First-principles data

PBEsol gives Pd3Ag2Cu7 (P-4m2) a unit cell volume of 157.0 Å³ and a number of formula units Z of 1.
PBEsol gives Ga2O3 (R3m) a unit cell volume (hexagonal axes) of 153.9 Å³ and a number of formula units Z of 3.
HSE06 gives BiOF (R-3m) a unit cell volume (hexagonal axes, Z = 6) of 281.2 Å³.
TM gives Cd4SnS5 (I4/mmm) a unit cell volume of 414.3 Å³, a number of formula units Z of 2 and a volume per atom of 20.71 Å³.
PBEsol gives Ga2AlSb3 (I-4m2) a unit cell volume of 346.1 Å³, a number of formula units Z of 2 and a volume per atom of 28.84 Å³.
PBE gives WO3 (P-42_1m) a unit cell volume (Z = 4) of 228.8 Å³.
r²SCAN+U+rVV10 predicts that BaMnCl4 (Cmc2_1) has a unit cell volume (Z = 4) of 634.3 Å³.
r²SCAN+rVV10 predicts that CaEu2H6 (I4/mmm) has a unit cell volume (18 atoms) of 252.4 Å³.
PET-MAD-S 1.6+D3(BJ) (machine-learned potential) gives ordered Mg0.125Hg0.875S0.125Se0.875 (P3m1) a unit cell volume of 454.5 Å³ and a number of atoms in the cell of 16.
r2SCAN predicts that La3AuGa2 (P4/mmm) has a unit cell volume of 161.3 Å³, a number of formula units Z of 1 and a volume per atom of 26.88 Å³.
PET-OMAD-S (machine-learned potential) predicts that Mg2Sn4CN (P-3m1) has a unit cell volume (8 atoms) of 153.0 Å³ and a volume per atom of 19.12 Å³.
r2SCAN gives TmNi6Si4 (P-6m2) a unit cell volume (Z = 1) of 135.3 Å³.
r2SCAN predicts that Tl3WO7 (Cmcm) has a unit cell volume (Z = 4) of 610.3 Å³ and a volume per atom of 13.87 Å³.
MACE-MPA-0 (machine-learned potential) predicts that ScGaAl2O6 (R3) has a unit cell volume (hexagonal axes, Z = 3) of 293.9 Å³ and a volume per atom of 9.795 Å³.
Tersoff (force field) gives R8 Ge (remark: doubtful: it relaxed to a cell whose proportions differ from the given one's by over 8%) a unit cell volume (hexagonal axes, 24 atoms) of 496.1 Å³ and a volume per atom of 20.67 Å³.
r2SCAN predicts that HfMnCo (Imma) has a unit cell volume of 176.5 Å³ and a number of atoms in the cell of 12.
r²SCAN+rVV10 predicts that K2ThBr2Cl4 (I4/mmm) has a unit cell volume (18 atoms) of 585.0 Å³ and a volume per atom of 32.50 Å³.
PBEsol predicts that ordered In0.6Ga0.4As0.2Sb0.8 (R3m) has a unit cell volume (hexagonal axes) of 927.0 Å³ and a number of atoms in the cell of 30.
LDA gives Ge2As2STe4 (Cm) a unit cell volume of 470.8 Å³ and a number of formula units Z of 2.
rVV10 gives Bi2Te3 (C2/m) a unit cell volume (Z = 2) of 362.0 Å³.
MACE-MPA-0 (machine-learned potential) predicts that CuAuAl2Se4 (I-4) has a unit cell volume (Z = 2) of 377.8 Å³.
r2SCAN predicts that CoNb2O6 (P42/mnm) has a unit cell volume (Z = 2) of 205.0 Å³.
SevenNet-0 (machine-learned potential) gives AgCu2Sn (F-43m) a unit cell volume of 260.7 Å³ and a number of formula units Z of 4.
r²SCAN+D4 predicts that (PH3S)(PH3Se) (P-1) has a unit cell volume of 307.0 Å³, a number of atoms in the cell of 20 and a volume per atom of 15.35 Å³.